Computed values

[r2SCAN] ScTaCoRu (space group P4mm): volume-normalized absorption cross section of a small nanosphere in water (400–700 nm) = 8.9 μm²/μm³, volume-normalized absorption cross section of a small nanosphere in water (700–1350 nm) = 4.4 μm²/μm³
[r²SCAN with HSE06 band edges] stannite Cu2ZnSiS4 (space group I-42m), Cu antisite on the Zn site, optimal growth conditions for forming the defect: defect formation energy at the valence band maximum (q = 0) = 0.10 eV, defect formation energy at the valence band maximum (q = -1) = 0.90 eV
[r²SCAN+rVV10] CsEuS2 (space group P63/mmc): enthalpy of formation = -1.86 eV/atom
[the Bethe-Salpeter equation (on r²SCAN's bands)] Rb2GeCl6 (space group Fm-3m): BSE binding energy of the lowest singlet exciton = 1.163 eV, E(first bright exciton) − E(S1) = 631 meV, offset above S1 of the lowest singlet exciton that is not optically dark = 631 meV, total oscillator strength of the lowest bright exciton = 0.82 per nm³, oscillator strength f of the lowest-energy bright exciton, maximized over light polarization = 0.8 per nm³, energy of the lowest singlet exciton relative to the lowest triplet = 227.8 meV
[r²SCAN with HSE06 band edges] cubic ZrOS, O self-interstitial, optimal growth conditions for forming the defect: defect formation energy at the valence band maximum (q = +2) = 1.82 eV, defect formation energy at the valence band maximum (q = +1) = 2.19 eV, defect formation energy at the valence band maximum (q = 0) = 2.76 eV, defect formation energy at the valence band maximum (q = -1) = 5.91 eV, defect formation energy at the valence band maximum (q = -2) = 8.26 eV
[r2SCAN] WMo2Tc (space group Fm-3m), (331) facet: specific surface energy = 3.16 J/m2
[r²SCAN+U] Mn2NbO3(PO4) (space group Cm): energy above the convex hull = 31 meV per atom, crystal density = 4.08 g/cm^3
[r2SCAN] PdCuAg4 (space group C2/m): volume-normalized absorption cross section of a small nanosphere in water (400–700 nm) = 30 μm²/μm³, volume-normalized absorption cross section of a small nanosphere in water (700–1350 nm) = 3.4 μm²/μm³
[r²SCAN shifted to the HSE06 gap] MgPtPuO6 (space group P-31c): long-wavelength refractive index = 2.48, ε∞ = 6.16, index of refraction n for 589 nm light = 2.75, long-wavelength Δn = 0.424, 589 nm birefringence = 0.635, photon energy hν at the 1 per micron onset of direct absorption = 2.35 eV
[PBEsol] Ca2LaRuO6 (space group P-1) (remark: not the ground state): enthalpy of formation = -2.41 eV/atom
[r2SCAN] Y3MgZn8 (space group R3m): ρλ figure of merit along the worst transport axis = 33.1 ×10⁻¹⁶ Ω m²
[optB86b-vdW] Bi2S3O12 (space group C2/c), O-site P (site 3 of 6), 1 out of 24: net spin magnetic moment per cell = 1.001 Bohr magnetons, maximum atom-resolved spin moment = 0.383 Bohr magnetons